{"formula": "BaAgSF", "sg": "P4/nmm", "case": "S vacancy", "xc": "r2SCAN with HSE06 band edges", "remark": "further charges may be stable", "(2+/0) transition level above the valence band [eV]": 0.87, "(2+/0) transition level below the conduction band [eV]": 1.66}
{"formula": "Rb3Ag4Br9", "sg": "R-3m", "xc": "r2SCAN+rVV10", "volume-normalised absorption cross-section of a small spherical particle in water over 400–700 nm [μm²/μm³]": 3.7, "volume-normalised absorption cross-section of a small spherical particle in water over 700–1350 nm [μm²/μm³]": 26}
{"formula": "tetragonal La2Pt4AuSn3", "sg": "P-4m2", "xc": "r2SCAN", "volume-normalised absorption cross-section of a small spherical particle in water over 400–700 nm [μm²/μm³]": 20, "volume-normalised absorption cross-section of a small spherical particle in water over 700–1350 nm [μm²/μm³]": 7.1}
{"formula": "(1-31)-oriented triclinic CrZr15O7N17 surface", "sg": "P1", "xc": "r2SCAN", "γ_surf [J/m^2]": 1.36}
{"formula": "orthorhombic BaBi2O5", "sg": "Cmcm", "case": "p-type transport", "xc": "HSE06 with spin–orbit coupling", "highest power factor normalised by the relaxation time at 300 K [×10¹⁰ W/(m K² s)]": 11, "highest power factor normalised by the relaxation time at 600 K [×10¹⁰ W/(m K² s)]": 27, "highest power factor normalised by the relaxation time at 900 K [×10¹⁰ W/(m K² s)]": 40}
{"formula": "monoclinic LuGaO", "sg": "P21/c", "xc": "r2SCAN", "E_form [eV atom⁻¹]": -2.27}
{"formula": "tetragonal Hf2Pd2AlBi", "sg": "I-42d", "case": "electrons in the conduction band", "xc": "r2SCAN with spin–orbit coupling", "remark": "The undoped crystal's own electrons and holes change the coefficient by 10 μV/K or more up to 10¹⁹ per cm³ at 600 K and up to 10²⁰ at 900 K, and the second set's often at heavier doping and lower temperature too. Those values hang on the gap, and on giving electrons and holes the same relaxation time. HSE06 gives these bands a gap of 0.56 eV", "peak τ-scaled power factor σS²/τ at 300 K under the constraint abs(S) ≥ 100 μV K⁻¹ [×10¹⁰ W/(m K² s)]": 10}
{"formula": "monoclinic Sc3Pd2Zn4", "sg": "C2/m", "xc": "r2SCAN", "cell volume per atom [A^3/atom]": 17.0}
{"formula": "beta-nickel pyrophosphate", "xc": "derived from the RPA on the spins' coupling (on r2SCAN+U's orbitals)", "remark": "too small to rank the orders", "RPA energy of the ferromagnetic state relative to the most stable antiparallel order [meV per magnetic atom]": 3}
{"formula": "(C6H6O2)(C10H2N4)", "sg": "P-1", "xc": "HSE06", "calculated VBM–CBM gap [eV]": 1.53}
{"formula": "η-AuSn4", "sg": "Ccce", "case": "dilute solid solution of silicon", "xc": "r2SCAN", "remark": "it replaces Sn; with a chemical potential of 0.0 eV for the replaced atom", "dissolution energy from the elemental solute [eV]": 0.81}
{"formula": "MgYPt2", "sg": "P4/mmm", "xc": "HSEsol+SOC", "calculated VBM–CBM gap [eV]": 0.00}
{"formula": "triclinic C10H13AgO2S2", "sg": "P-1", "xc": "r2SCAN+rVV10", "elastic shear modulus [GPa]": 5.4, "elastic modulus [GPa]": 13.9, "ν": 0.29, "density [g/cm3]": 1.91, "hydrostatic bulk modulus [GPa]": 10.9, "AU": 3.3}
{"formula": "Mg3CTe", "sg": "Pm-3m", "xc": "PET-OMAD-S (machine-learned potential)", "cell volume per atom [A^3/atom]": 17.8}
{"formula": "Cu2CdSnSSe3", "sg": "Cm", "xc": "MACE-MPA-0 (machine-learned potential)", "lowest q = 0 optical phonon frequency ν_opt (minus sign if imaginary) [1/cm]": 49.78}
{"formula": "Y3AuO", "sg": "Pnma", "xc": "r2SCAN+rVV10", "cell volume per atom [A^3/atom]": 21.0}
{"formula": "orthorhombic Sr5Si2P6", "sg": "Pbam", "xc": "r2SCAN+rVV10", "number of electrons in occupied 3p states per Si atom": 2.5, "number of electrons in occupied 3p states per P atom": 4.4, "normalized first moment of the occupied P 3p projected density of states about the VBM [eV]": -2.08}
{"formula": "YAg3S3", "sg": "R-3", "case": "electrons", "xc": "r2SCAN with spin–orbit coupling", "peak τ-scaled power factor σS²/τ at 300 K under the constraint abs(S) ≥ 100 μV K⁻¹ [×10¹⁰ W/(m K² s)]": 2.9}
{"formula": "monoclinic CaBi2O4", "sg": "C2/c", "case": "Sn on the Bi site (Sn(Bi)), site 8f at 0.08 0.26 0.99, in the growth that favours it most", "xc": "r2SCAN with HSE06 band edges", "formation energy at the VBM for charge state +1 [eV]": 0.18, "formation energy at the VBM for charge state 0 [eV]": 1.75, "formation energy at the VBM for charge state -1 [eV]": 3.56}
{"formula": "C12H21NO2", "sg": "P-1", "xc": "HSE06", "calculated VBM–CBM gap [eV]": 4.24}
{"formula": "tetragonal Y4Mg3Au", "sg": "P4/mmm", "xc": "r2SCAN", "saturation magnetisation μ_0M_s [T]": 0.037, "spin polarization at the Fermi level [%]": 2}
{"formula": "orthorhombic potassium monofluorophosphate (K2PO3F)", "sg": "Pnma", "xc": "r2SCAN", "E above hull [meV/atom]": 0.0, "atomization energy per atom [eV atom⁻¹]": 4.68, "density [g/cm3]": 2.59}
{"formula": "Cs2AuBr5", "sg": "I4mm", "xc": "r2SCAN+rVV10", "cell volume per atom [A^3/atom]": 37.1}
{"formula": "RbNa2MoO4", "sg": "I-42m", "xc": "r2SCAN+U", "net spin moment [μB per atom]": 0.00}